{"compound": "(001) LaBiOS₂ surface", "space_group": "P4/nmm", "method": "r²SCAN+rVV10", "surface ionization potential [eV]": 5.31}
{"compound": "Ba4Ru3O10", "space_group": "Cmce", "system": "(010) surface, ending in O over Ba and RuO, from the bulk band edges", "method": "r2SCAN meta-GGA", "surface ionization potential [eV]": 2.43}
{"compound": "(010) NaSrBO₃ surface", "space_group": "P2₁/c", "system": "Na-terminated, with O beneath, from the bulk band edges", "method": "HSE06 hybrid DFT", "surface ionization potential [eV]": 5.14}
{"compound": "(0001) Ba₃ZnO₄ surface", "space_group": "R-3c", "method": "r2SCAN meta-GGA", "surface ionization potential [eV]": 3.24}
{"compound": "CaSnSe2", "space_group": "R-3m", "system": "(0001) surface", "method": "r²SCAN+rVV10", "surface ionization potential [eV]": 4.48}
{"compound": "(001) Ag₂Cu(NO₃)₄ surface", "space_group": "P-1", "system": "terminated by O (out of NO), with O (out of NO), a half-occupied layer of O, N (out of NO), N, 2 O, Ag, Cu, Ag, 2 O, N, NO, 4 O, NO, O, NO and O beneath, from the bulk band edges", "method": "HSE06 hybrid DFT", "surface ionization potential [eV]": 8.66}
{"compound": "(010) ScBi₂S₄Cl surface", "space_group": "C2/m", "system": "thickness t = 5.9 Å", "method": "vdW-DF-cx", "surface ionization potential [eV]": 5.23}
{"compound": "(100) K₂PbUO₆ surface", "space_group": "Fm-3m", "method": "r2SCAN meta-GGA", "surface ionization potential [eV]": 4.79}
{"compound": "(1110) Zn₅SeS₄ surface", "space_group": "I-4m2", "system": "Zn₅SeS₄-terminated, with Zn₅SeS₄ beneath, from the bulk band edges", "method": "r2SCAN meta-GGA", "surface ionization potential [eV]": 6.18}
{"compound": "CdCl2", "space_group": "R-3m", "system": "sheet, 5 layers", "method": "DFT-LDA", "surface ionization potential [eV]": 7.80}
{"compound": "(100) PbBi₄Nb₂O₁₁Te surface", "space_group": "Pmc2₁", "method": "r2SCAN meta-GGA", "surface ionization potential [eV]": 5.62}
{"compound": "(010) Ca₂CrVO₇ surface", "space_group": "Cm", "system": "Ca-terminated, with 2 O beneath, from the bulk band edges", "method": "r²SCAN+U", "surface ionization potential [eV]": 4.10}
{"compound": "(110) Ga₂SiPo surface", "space_group": "I-42d", "method": "r²SCAN+rVV10", "surface ionization potential [eV]": 4.72}
{"compound": "(100) BaSnGeO₅ surface", "space_group": "C2/c", "system": "O-terminated, with O and BaSnGeO beneath, from the bulk band edges", "method": "HSE06 hybrid DFT", "surface ionization potential [eV]": 7.47}
{"compound": "Mg3ZnO4", "space_group": "Pmmm", "system": "(010) surface, ending in Mg2O2 over MgZnO2, from the bulk band edges", "method": "HSE06 hybrid DFT", "surface ionization potential [eV]": 5.59}
{"compound": "(101) MgZnSi₂P₄ surface", "space_group": "I-4", "system": "terminated by a half-occupied layer of P, with Zn beneath, from the bulk band edges", "method": "HSE06 hybrid DFT", "surface ionization potential [eV]": 6.41}
{"compound": "La2AgP2O", "space_group": "C2/m", "system": "(20-1) surface, ending in La over P, from the bulk band edges", "method": "r2SCAN meta-GGA", "surface ionization potential [eV]": 3.97}
{"compound": "(100) half-Heusler TbNiSb surface", "system": "terminated by a half-occupied layer of Ni, with TbSb beneath, from the bulk band edges", "method": "HSE06 hybrid DFT", "remark": "4f levels left out", "surface ionization potential [eV]": 3.76}
{"compound": "(001) Mg₂Co₃O₈ surface", "space_group": "P-1", "system": "Mg-terminated, with 4 O beneath, from the bulk band edges", "method": "r²SCAN+U", "surface ionization potential [eV]": 6.92}
{"compound": "(001) Ra₂GeO₄ surface", "space_group": "Pnma", "method": "r2SCAN meta-GGA", "surface ionization potential [eV]": 3.99}
{"compound": "(100) RbNa₂SbO₄ surface", "space_group": "I-42m", "system": "thickness t = 11.9 Å", "method": "MS-PBEl", "surface ionization potential [eV]": 6.19}
{"compound": "(10-1) cryolite-type Na₃GaF₆ surface", "system": "F-terminated, with F beneath, from the bulk band edges", "method": "HSE06 hybrid DFT", "surface ionization potential [eV]": 10.01}
{"compound": "(11-1) Li₄Sr₃Si₂N₆ surface", "space_group": "C2/m", "system": "Li-terminated, with LiSrN beneath, from the bulk band edges", "method": "HSE06 hybrid DFT", "surface ionization potential [eV]": 2.93}
{"compound": "SrHOBr", "space_group": "C2/m", "system": "(010) surface, 10.6 Å film", "method": "r²SCAN+D3(BJ)", "surface ionization potential [eV]": 5.97}